First-principles data

MgInAlS4 (space group I-4), positive charge carriers (holes) by r²SCAN + spin-orbit coupling -> absolute Seebeck coefficient S(T = 300 K) at doping level N = 1e+18 cm⁻³ 732 μV K⁻¹, absolute Seebeck coefficient S(T = 300 K) at doping level N = 1e+19 cm⁻³ 534 μV K⁻¹, absolute Seebeck coefficient S(T = 300 K) at doping level N = 1e+20 cm⁻³ 338 μV K⁻¹, absolute Seebeck coefficient S(T = 300 K) at doping level N = 1e+21 cm⁻³ 156 μV K⁻¹
CaMg2Sb2 (space group P-3m1), positive charge carriers (holes) by HSE06 + spin-orbit coupling -> absolute Seebeck coefficient S(T = 300 K) at doping level N = 1e+18 cm⁻³ 349 μV K⁻¹, absolute Seebeck coefficient S(T = 300 K) at doping level N = 1e+19 cm⁻³ 175 μV K⁻¹, absolute Seebeck coefficient S(T = 300 K) at doping level N = 1e+20 cm⁻³ 73 μV K⁻¹
YBi(AsO4)2 (space group I-4m2), conduction electrons by r²SCAN + spin-orbit coupling -> absolute Seebeck coefficient S(T = 300 K) at doping level N = 1e+18 cm⁻³ -534 μV K⁻¹, absolute Seebeck coefficient S(T = 300 K) at doping level N = 1e+19 cm⁻³ -338 μV K⁻¹, absolute Seebeck coefficient S(T = 300 K) at doping level N = 1e+20 cm⁻³ -158 μV K⁻¹, absolute Seebeck coefficient S(T = 300 K) at doping level N = 1e+21 cm⁻³ -38 μV K⁻¹
PtIn6Ge2O9 (space group Fm-3m), electrons by r²SCAN + spin-orbit coupling -> absolute Seebeck coefficient S(T = 300 K) at doping level N = 1e+18 cm⁻³ -352 μV K⁻¹, absolute Seebeck coefficient S(T = 300 K) at doping level N = 1e+19 cm⁻³ -204 μV K⁻¹, absolute Seebeck coefficient S(T = 300 K) at doping level N = 1e+20 cm⁻³ -95 μV K⁻¹, absolute Seebeck coefficient S(T = 300 K) at doping level N = 1e+21 cm⁻³ -26 μV K⁻¹
In2SeS2 (space group P-3m1), electrons by r²SCAN + spin-orbit coupling (remark: The undoped crystal's own electrons and holes change the coefficient by 10 μV/K or more up to 10¹⁸ per cm³ at 600 K and up to 10¹⁹ at 900 K, and the second set's often at heavier doping and lower temperature too. Those values hang on the gap, and on giving electrons and holes the same relaxation time. r2SCAN usually makes a gap too narrow. HSE06 gives these bands a gap of 1.02 eV) -> absolute Seebeck coefficient S(T = 300 K) at doping level N = 1e+18 cm⁻³ -430 μV K⁻¹, absolute Seebeck coefficient S(T = 300 K) at doping level N = 1e+19 cm⁻³ -237 μV K⁻¹, absolute Seebeck coefficient S(T = 300 K) at doping level N = 1e+20 cm⁻³ -83 μV K⁻¹, absolute Seebeck coefficient S(T = 300 K) at doping level N = 1e+21 cm⁻³ -23 μV K⁻¹
Cu2ZnTiS4 (space group I-42m), conduction electrons by HSE06 + spin-orbit coupling -> absolute Seebeck coefficient S(T = 300 K) at doping level N = 1e+18 cm⁻³ -552 μV K⁻¹, absolute Seebeck coefficient S(T = 300 K) at doping level N = 1e+19 cm⁻³ -355 μV K⁻¹, absolute Seebeck coefficient S(T = 300 K) at doping level N = 1e+20 cm⁻³ -177 μV K⁻¹, absolute Seebeck coefficient S(T = 300 K) at doping level N = 1e+21 cm⁻³ -56 μV K⁻¹
ZrS2 (space group R-3m), positive charge carriers (holes) by r²SCAN + spin-orbit coupling (remark: The undoped crystal's own electrons and holes change the coefficient by 10 μV/K or more up to 10¹⁸ per cm³ at 900 K, and the second set's often at heavier doping and lower temperature too. Those values hang on the gap, and on giving electrons and holes the same relaxation time. r2SCAN usually makes a gap too narrow. HSE06 gives these bands a gap of 1.58 eV) -> absolute Seebeck coefficient S(T = 300 K) at doping level N = 1e+18 cm⁻³ 606 μV K⁻¹, absolute Seebeck coefficient S(T = 300 K) at doping level N = 1e+19 cm⁻³ 408 μV K⁻¹, absolute Seebeck coefficient S(T = 300 K) at doping level N = 1e+20 cm⁻³ 210 μV K⁻¹, absolute Seebeck coefficient S(T = 300 K) at doping level N = 1e+21 cm⁻³ 55 μV K⁻¹
HoAgTe2 (space group P-421m), positive charge carriers (holes) by r²SCAN + spin-orbit coupling (remark: The undoped crystal's own electrons and holes change the coefficient by 10 μV/K or more up to 10¹⁸ per cm³ at 900 K, and the second set's often at heavier doping and lower temperature too. Those values hang on the gap, and on giving electrons and holes the same relaxation time. r2SCAN usually makes a gap too narrow. In the DFT code and without spin-orbit coupling, HSE06 gives these bands a gap of 1.42 eV) -> absolute Seebeck coefficient S(T = 300 K) at doping level N = 1e+18 cm⁻³ 394 μV K⁻¹, absolute Seebeck coefficient S(T = 300 K) at doping level N = 1e+19 cm⁻³ 221 μV K⁻¹, absolute Seebeck coefficient S(T = 300 K) at doping level N = 1e+20 cm⁻³ 100 μV K⁻¹, absolute Seebeck coefficient S(T = 300 K) at doping level N = 1e+21 cm⁻³ 36 μV K⁻¹
Ba4Nb2O9 (space group P-3m1), conduction electrons by r²SCAN + spin-orbit coupling -> absolute Seebeck coefficient S(T = 300 K) at doping level N = 1e+18 cm⁻³ -657 μV K⁻¹, absolute Seebeck coefficient S(T = 300 K) at doping level N = 1e+19 cm⁻³ -459 μV K⁻¹, absolute Seebeck coefficient S(T = 300 K) at doping level N = 1e+20 cm⁻³ -267 μV K⁻¹, absolute Seebeck coefficient S(T = 300 K) at doping level N = 1e+21 cm⁻³ -96 μV K⁻¹
BaInGeF (space group P4/nmm), conduction electrons by r²SCAN + spin-orbit coupling (remark: The undoped crystal's own electrons and holes change the coefficient by 10 μV/K or more up to 10²⁰ per cm³ at 300 K, up to 10²⁰ at 600 K and up to 10²¹ at 900 K, and the second set's often at heavier doping and lower temperature too. Those values, of which some even have their sign reversed, hang on the overlap, and on giving electrons and holes the same relaxation time. r2SCAN can close a real gap. HSE06 gives these bands no gap) -> absolute Seebeck coefficient S(T = 300 K) at doping level N = 1e+21 cm⁻³ 5 μV K⁻¹
AgMg2GaTe4 (space group I-42m), conduction electrons by r²SCAN + spin-orbit coupling -> absolute Seebeck coefficient S(T = 300 K) at doping level N = 1e+18 cm⁻³ -401 μV K⁻¹, absolute Seebeck coefficient S(T = 300 K) at doping level N = 1e+19 cm⁻³ -221 μV K⁻¹, absolute Seebeck coefficient S(T = 300 K) at doping level N = 1e+20 cm⁻³ -84 μV K⁻¹, absolute Seebeck coefficient S(T = 300 K) at doping level N = 1e+21 cm⁻³ -34 μV K⁻¹
cubic RuSe2, conduction electrons by HSE06 + spin-orbit coupling -> absolute Seebeck coefficient S(T = 300 K) at doping level N = 1e+18 cm⁻³ -354 μV K⁻¹, absolute Seebeck coefficient S(T = 300 K) at doping level N = 1e+19 cm⁻³ -170 μV K⁻¹, absolute Seebeck coefficient S(T = 300 K) at doping level N = 1e+20 cm⁻³ -49 μV K⁻¹